Simulation summary

1. ordered Hg$_{0.25}$Zn$_{0.75}$S [Amm2, No. 38]: DFT-r2SCAN (remark: without LO-TO splitting) maximum zone-center phonon frequency (no LO-TO splitting) 332 1/cm
2. arsenopyrite-type FeAsTe: N12 wavenumber of the lowest-lying optical phonon at the Brillouin zone centre (negative if imaginary) 99.33 1/cm